Calculated properties

LuS$_2$Tl [R$\bar{3}$m], electrons | r2SCAN + SOC | Seebeck coefficient at 300 K (doping 1e+18 per cm³) -574 μV/K | Seebeck coefficient at 300 K (doping 1e+19 per cm³) -377 μV/K | Seebeck coefficient at 300 K (doping 1e+20 per cm³) -188 μV/K | Seebeck coefficient at 300 K (doping 1e+21 per cm³) -53 μV/K
YWN3 [P21/m], electrons | HSE06 + SOC | Seebeck coefficient at 300 K (doping 1e+18 per cm³) -440 μV/K | Seebeck coefficient at 300 K (doping 1e+19 per cm³) -247 μV/K | Seebeck coefficient at 300 K (doping 1e+20 per cm³) -88 μV/K | Seebeck coefficient at 300 K (doping 1e+21 per cm³) -20 μV/K
P$_2$S$_6$SbTl [P2$_1$], holes | r2SCAN + SOC | Seebeck coefficient at 300 K (doping 1e+18 per cm³) 655 μV/K | Seebeck coefficient at 300 K (doping 1e+19 per cm³) 457 μV/K | Seebeck coefficient at 300 K (doping 1e+20 per cm³) 267 μV/K | Seebeck coefficient at 300 K (doping 1e+21 per cm³) 92 μV/K
hexagonal perovskite rubidium magnesium hydride [P6$_3$/mmc], electrons | r2SCAN + SOC | Seebeck coefficient at 300 K (doping 1e+18 per cm³) -376 μV/K | Seebeck coefficient at 300 K (doping 1e+19 per cm³) -189 μV/K | Seebeck coefficient at 300 K (doping 1e+20 per cm³) -58 μV/K
BaNb$_2$O$_4$ [Pbcm], electrons | r2SCAN + SOC (remark: The undoped crystal's own electrons and holes change the coefficient by 10 μV/K or more up to 10¹⁸ per cm³ at 900 K, and the second set's often at heavier doping and lower temperature too. Those values hang on the gap, and on giving electrons and holes the same relaxation time. r2SCAN usually makes a gap too narrow) | Seebeck coefficient at 300 K (doping 1e+18 per cm³) -664 μV/K | Seebeck coefficient at 300 K (doping 1e+19 per cm³) -466 μV/K | Seebeck coefficient at 300 K (doping 1e+20 per cm³) -270 μV/K | Seebeck coefficient at 300 K (doping 1e+21 per cm³) -94 μV/K
Mg3ZnO4 [Cmmm], holes | HSE06 + SOC | Seebeck coefficient at 300 K (doping 1e+18 per cm³) 870 μV/K | Seebeck coefficient at 300 K (doping 1e+19 per cm³) 671 μV/K | Seebeck coefficient at 300 K (doping 1e+20 per cm³) 473 μV/K | Seebeck coefficient at 300 K (doping 1e+21 per cm³) 277 μV/K
LaPO$_4$ (lanthanum orthophosphate) [P6$_2$22], holes | r2SCAN + SOC (remark: The holes are so heavy that they may hop rather than move in bands, which the calculation assumes) | Seebeck coefficient at 300 K (doping 1e+18 per cm³) 706 μV/K | Seebeck coefficient at 300 K (doping 1e+19 per cm³) 508 μV/K | Seebeck coefficient at 300 K (doping 1e+20 per cm³) 315 μV/K | Seebeck coefficient at 300 K (doping 1e+21 per cm³) 140 μV/K
PdSnS3 [C2/m], electrons | HSE06 + SOC | Seebeck coefficient at 300 K (doping 1e+18 per cm³) -466 μV/K | Seebeck coefficient at 300 K (doping 1e+19 per cm³) -272 μV/K | Seebeck coefficient at 300 K (doping 1e+20 per cm³) -107 μV/K | Seebeck coefficient at 300 K (doping 1e+21 per cm³) -36 μV/K
Zn$_2$GeO$_4$ (zinc germanate) [P4$_1$22], holes | r2SCAN + SOC | Seebeck coefficient at 300 K (doping 1e+18 per cm³) 734 μV/K | Seebeck coefficient at 300 K (doping 1e+19 per cm³) 536 μV/K | Seebeck coefficient at 300 K (doping 1e+20 per cm³) 338 μV/K | Seebeck coefficient at 300 K (doping 1e+21 per cm³) 147 μV/K
AsLiSr [Pnma], electrons | r2SCAN + SOC | Seebeck coefficient at 300 K (doping 1e+18 per cm³) -450 μV/K | Seebeck coefficient at 300 K (doping 1e+19 per cm³) -259 μV/K | Seebeck coefficient at 300 K (doping 1e+20 per cm³) -123 μV/K | Seebeck coefficient at 300 K (doping 1e+21 per cm³) -48 μV/K
ScNbNi2Sn2 [R3m], electrons | r2SCAN + SOC (remark: The undoped crystal's own electrons and holes change the coefficient by 10 μV/K or more up to 10¹⁹ per cm³ at 600 K and up to 10²⁰ at 900 K, and the second set's often at heavier doping and lower temperature too. Those values hang on the gap, and on giving electrons and holes the same relaxation time. HSE06 gives these bands a gap of 0.60 eV) | Seebeck coefficient at 300 K (doping 1e+18 per cm³) -624 μV/K | Seebeck coefficient at 300 K (doping 1e+19 per cm³) -425 μV/K | Seebeck coefficient at 300 K (doping 1e+20 per cm³) -230 μV/K | Seebeck coefficient at 300 K (doping 1e+21 per cm³) -70 μV/K
PN2H [P212121], electrons | HSE06 + SOC | Seebeck coefficient at 300 K (doping 1e+18 per cm³) -502 μV/K | Seebeck coefficient at 300 K (doping 1e+19 per cm³) -310 μV/K | Seebeck coefficient at 300 K (doping 1e+20 per cm³) -160 μV/K | Seebeck coefficient at 300 K (doping 1e+21 per cm³) -54 μV/K
N$_2$NbY [P6$_3$/mmc], holes | HSE06 + SOC | Seebeck coefficient at 300 K (doping 1e+18 per cm³) 308 μV/K | Seebeck coefficient at 300 K (doping 1e+19 per cm³) 134 μV/K | Seebeck coefficient at 300 K (doping 1e+20 per cm³) 39 μV/K
InO$_6$Sr$_2$Ta [I4/m], electrons | r2SCAN + SOC | Seebeck coefficient at 300 K (doping 1e+18 per cm³) -510 μV/K | Seebeck coefficient at 300 K (doping 1e+19 per cm³) -315 μV/K | Seebeck coefficient at 300 K (doping 1e+20 per cm³) -138 μV/K | Seebeck coefficient at 300 K (doping 1e+21 per cm³) -55 μV/K
Zn2TeSe [Cm], electrons | r2SCAN + SOC | Seebeck coefficient at 300 K (doping 1e+18 per cm³) -229 μV/K | Seebeck coefficient at 300 K (doping 1e+19 per cm³) -79 μV/K | Seebeck coefficient at 300 K (doping 1e+20 per cm³) -25 μV/K
KPt$_2$S$_3$ [R$\bar{3}$m], holes | r2SCAN + SOC (remark: The undoped crystal's own electrons and holes change the coefficient by 10 μV/K or more up to 10¹⁸ per cm³ at 900 K, and the second set's often at heavier doping and lower temperature too. Those values hang on the gap, and on giving electrons and holes the same relaxation time. r2SCAN usually makes a gap too narrow. HSE06 gives these bands a gap of 2.03 eV) | Seebeck coefficient at 300 K (doping 1e+18 per cm³) 687 μV/K | Seebeck coefficient at 300 K (doping 1e+19 per cm³) 489 μV/K | Seebeck coefficient at 300 K (doping 1e+20 per cm³) 291 μV/K | Seebeck coefficient at 300 K (doping 1e+21 per cm³) 95 μV/K